Calculations on Sb2(PO4)3 (R-3, rhombohedral) with r²SCAN (remark: without LO-TO splitting) yield a top zone-centre optical mode of 1187 cm^-1.
Calculations on rock-salt TiN (Fm-3m) (+2% biaxial strain in the (111) plane) with GFN1-xTB (tight binding) (remark: without LO-TO splitting) yield a top zone-centre optical mode of 270 cm^-1.
Calculations on Ta2TeO8 (C2/m) with r²SCAN (remark: has imaginary modes; without LO-TO splitting) yield a top zone-centre optical mode of 967 cm^-1.
With r²SCAN, we obtain for sodium orthostannate (P-1, triclinic) (remark: without LO-TO splitting) a top zone-centre optical mode of 672 cm^-1.
With GGA-PBEsol, we obtain for SrFeCoSi2 (I-4m2, tetragonal) (biaxial ε_∥ = +2.25%, (001) plane) (remark: without LO-TO splitting) a top zone-centre optical mode of 396 cm^-1.
Calculations on Hf3GaC (Pm-3m, cubic) with GGA-PBEsol (remark: without LO-TO splitting) yield a top zone-centre optical mode of 637 cm^-1.
With r²SCAN+U, we obtain for copper titanate (P-1, triclinic) (remark: without LO-TO splitting) a top zone-centre optical mode of 735 cm^-1.
Calculations on PbCd3Se2S2 (C2, monoclinic) with GGA-PBEsol (remark: without LO-TO splitting) yield a top zone-centre optical mode of 284 cm^-1.
With PET-MAD-S 1.6 (machine-learned potential), we obtain for RbMgAgTe2 (Cmme, orthorhombic) (remark: without LO-TO splitting) a top zone-centre optical mode of 291 cm^-1.
With GGA-PBEsol, we obtain for ScAg3As2O8 (C2/m) (at 2 GPa) (remark: without LO-TO splitting) a top zone-centre optical mode of 827 cm^-1.
With r²SCAN, we obtain for SbNO (Cc, monoclinic) (biaxial ε_∥ = -0.5%, (001) plane) (remark: without LO-TO splitting) a top zone-centre optical mode of 884 cm^-1.
Calculations on cadmium indium sulfide (I-4, tetragonal) with GGA-PBEsol (remark: without LO-TO splitting) yield a top zone-centre optical mode of 319 cm^-1. When CdIn2S4 (spinel, Fd-3m) is measured, the highest zone-centre phonon is 366 cm⁻¹ (300 K, A1g, Raman).